Simulation summary

Sr4IrIn in C2/c by DFT-r2SCAN → E_above_hull 40 meV atom⁻¹, E_coh per atom 3.10 eV/atom, Fermi-level density of states 0.41 per eV per atom, unenhanced Sommerfeld coefficient γ 5.76 mJ/(mol K²), calculated density 5.17 g/cc, formation energy with SOC -0.302 eV/atom
Ti4InSiN2 in P-6m2 by DFT-r2SCAN → E_above_hull 57 meV atom⁻¹, E_coh per atom 5.67 eV/atom, Fermi-level density of states 0.52 per eV per atom, unenhanced Sommerfeld coefficient γ 9.92 mJ/(mol K²), calculated density 5.65 g/cc
T′-PdLa₂O₄ in I4/mmm by PBEsol+DMFT → electronic heat capacity coefficient 1.652 mJ/(mol K²)
MoSeTe in P3m1, same cell size and shape as MnSeTe by PBEsol+DMFT → electronic heat capacity coefficient 2.724 mJ/(mol K²)
AuPdRhZr in Pmmm by DFT-r2SCAN → E_above_hull 0.0 meV atom⁻¹, E_coh per atom 5.42 eV/atom, Fermi-level density of states 0.14 per eV per atom, unenhanced Sommerfeld coefficient γ 1.32 mJ/(mol K²), calculated density 12.69 g/cc, formation energy with SOC -0.770 eV/atom
amorphous Zn79Al21 oxide by r²SCAN+rVV10 (remark: a learned potential made the glass) → vibrational entropy at 300 K 2.56 k_B per atom, zero point energy EZP 65.6 meV atom⁻¹
Sr2DyRuO6 in P21/c by DFT-r2SCAN → heat capacity Cv at 50 K 41 J/(mol K), heat capacity Cv at 100 K 100 J/(mol K), heat capacity Cv at 200 K 170 J/(mol K), heat capacity Cv at 298 K 203 J/(mol K), heat capacity Cv at 600 K 235 J/(mol K), heat capacity Cv at 1000 K 244 J/(mol K)
Ag₇Yb₂ in Cmcm by DFT-r2SCAN → E_above_hull 0.0 meV atom⁻¹, E_coh per atom 2.91 eV/atom, Fermi-level density of states 0.57 per eV per atom, unenhanced Sommerfeld coefficient γ 12.15 mJ/(mol K²), calculated density 10.11 g/cc, formation energy with SOC -0.235 eV/atom
Zr2TcPd in Fm-3m by DFT-r2SCAN → E_above_hull 65 meV atom⁻¹, E_coh per atom 5.99 eV/atom, Fermi-level density of states 0.74 per eV per atom, unenhanced Sommerfeld coefficient γ 6.96 mJ/(mol K²), calculated density 8.90 g/cc
Co₆Fe₅Mn in Cmmm by PBEsol+DMFT → electronic heat capacity coefficient 146.0 mJ/(mol K²)
Zn₂Ni₂Ge in P-3m1, (10-10) surface plane, film 13.6 angstroms in thickness by PBEsol+DMFT → electronic heat capacity coefficient 5.585 mJ/(mol K²)
InZr₂HfB in P4/mmm by DFT-r2SCAN → E_above_hull 45 meV atom⁻¹, E_coh per atom 5.75 eV/atom, Fermi-level density of states 0.51 per eV per atom, unenhanced Sommerfeld coefficient γ 6.05 mJ/(mol K²), calculated density 8.12 g/cc, formation energy with SOC -0.488 eV/atom
VCrCo6 in P-6m2 by DFT-r2SCAN → E_above_hull 95 meV atom⁻¹, E_coh per atom 4.51 eV/atom, Fermi-level density of states 0.75 per eV per atom, unenhanced Sommerfeld coefficient γ 14.08 mJ/(mol K²), calculated density 8.65 g/cc
AlY₅Si₆O₂₁ in C2 by r²SCAN, harmonic → upper bound over lower bound of the lowest forbidden phonon frequency range (DFT-r2SCAN, 1 if there is none) 1.21, zero-point vibrational energy (ZPVE) from the r2SCAN meta-GGA 86.1 meV atom⁻¹, vib. entropy (298 K, r2SCAN) 525 J/(mol K)
Ag5In2Cl12 in C2/m by r²SCAN+rVV10 → E_above_hull 29 meV atom⁻¹, E_coh per atom 2.91 eV/atom, Fermi-level density of states 0.09 per eV per atom, unenhanced Sommerfeld coefficient γ 3.8 mJ/(mol K²), calculated density 4.41 g/cc
Ni4Zn in I4/m, (110) surface, 11.8 Å film by PBEsol+DMFT → electronic heat capacity coefficient 67.20 mJ/(mol K²)
Bi₂GeS₄ in Pnma by r²SCAN+rVV10 → heat capacity Cv at 50 K 64.4 J/(mol K), heat capacity Cv at 100 K 116.2 J/(mol K), heat capacity Cv at 200 K 154.7 J/(mol K), heat capacity Cv at 298 K 165.2 J/(mol K), heat capacity Cv at 600 K 172.2 J/(mol K), heat capacity Cv at 1000 K 173.6 J/(mol K)
Pt₃MgSr₂Ge₄ in P-4m2 by DFT-r2SCAN → E_above_hull 43 meV atom⁻¹, E_coh per atom 4.56 eV/atom, Fermi-level density of states 0.44 per eV per atom, unenhanced Sommerfeld coefficient γ 10.3 mJ/(mol K²), calculated density 8.83 g/cc, formation energy with SOC -0.765 eV/atom
Ni₉Ti₁₀Sb₁₀ in P1 by DFT-r2SCAN → E_above_hull 53 meV atom⁻¹, E_coh per atom 4.50 eV/atom, Fermi-level density of states 0.66 per eV per atom, unenhanced Sommerfeld coefficient γ 45.2 mJ/(mol K²), calculated density 7.25 g/cc, formation energy with SOC -0.557 eV/atom
Al₃Co₈C in P422 by PBEsol+DMFT → electronic heat capacity coefficient 125.9 mJ/(mol K²)
Pt₃ZrCa₂Ge₄ in P-4m2 by DFT-r2SCAN → E_above_hull 110 meV atom⁻¹, E_coh per atom 5.08 eV/atom, Fermi-level density of states 0.37 per eV per atom, unenhanced Sommerfeld coefficient γ 8.8 mJ/(mol K²), calculated density 8.83 g/cc, formation energy with SOC -0.825 eV/atom
γ0-lithium zinc orthosilicate (Li2ZnSiO4) by DFT-r2SCAN → phonon contribution to the entropy (T = 50 K) 5.6 J/(mol K), phonon contribution to the entropy (T = 100 K) 24.0 J/(mol K), phonon contribution to the entropy (T = 200 K) 72.8 J/(mol K), phonon contribution to the entropy (T = 298 K) 120.8 J/(mol K), phonon contribution to the entropy (T = 600 K) 232.0 J/(mol K), phonon contribution to the entropy (T = 1000 K) 326.4 J/(mol K)
LaY2Cu2Ga2 in R-3m by DFT-r2SCAN → E_above_hull 72 meV atom⁻¹, E_coh per atom 4.11 eV/atom, Fermi-level density of states 0.39 per eV per atom, unenhanced Sommerfeld coefficient γ 6.37 mJ/(mol K²), calculated density 6.09 g/cc
TiCaTeO₆ in P-31c by DFT-r2SCAN → heat capacity Cv at 50 K 20.7 J/(mol K), heat capacity Cv at 100 K 61.2 J/(mol K), heat capacity Cv at 200 K 125.1 J/(mol K), heat capacity Cv at 298 K 163.8 J/(mol K), heat capacity Cv at 600 K 205.2 J/(mol K), heat capacity Cv at 1000 K 216.9 J/(mol K)
AgCu₄Pd₄ in P-1 by DFT-r2SCAN → E_above_hull 47 meV atom⁻¹, E_coh per atom 3.94 eV/atom, Fermi-level density of states 0.31 per eV per atom, unenhanced Sommerfeld coefficient γ 6.66 mJ/(mol K²), calculated density 10.57 g/cc
In₂CuAgTe₄ in I-42m, element: Cu by r²SCAN+rVV10, harmonic, at constant volume → harmonic heat capacity CV at 298 K (r2SCAN) 193.6 J/(mol K)
ordered Hf₀.₅Zr₀.₅C in P4/mmm by DFT-PBEsol → standard entropy at 298.15 K 35.78 J/(mol K)
SnPd₃Sr₂ in R-3m by DFT-r2SCAN → E_above_hull 16 meV atom⁻¹, E_coh per atom 3.92 eV/atom, Fermi-level density of states 0.40 per eV per atom, unenhanced Sommerfeld coefficient γ 5.58 mJ/(mol K²), calculated density 7.71 g/cc, formation energy with SOC -0.721 eV/atom
antiperovskite tetramanganese nitride (Mn4N) by DFT-r2SCAN → heat capacity Cv at 50 K 20.5 J/(mol K), heat capacity Cv at 100 K 59.5 J/(mol K), heat capacity Cv at 200 K 93.0 J/(mol K), heat capacity Cv at 298 K 106.5 J/(mol K), heat capacity Cv at 600 K 119.5 J/(mol K), heat capacity Cv at 1000 K 122.5 J/(mol K) [expt.: heat capacity 31.254 cal/(mol K) (298 K)]
Ni6RhPt in P4/mmm by DFT-r2SCAN → E_above_hull 7 meV atom⁻¹, E_coh per atom 4.92 eV/atom, Fermi-level density of states 1.17 per eV per atom, unenhanced Sommerfeld coefficient γ 22.16 mJ/(mol K²), calculated density 11.51 g/cc, formation energy with SOC -0.037 eV/atom
ordered FeAl₁.₅Ga₀.₅ in Fd-3m by PBEsol+DMFT (remark: doubtful: the k-mesh, or the interpolation on it, may be too coarse) → electronic heat capacity coefficient 9.351 mJ/(mol K²)
CoIr₂Ru₃ in P-3m1, (10-10) surface plane, film 4.6 angstroms in thickness by PBEsol+DMFT → electronic heat capacity coefficient 50.268 mJ/(mol K²)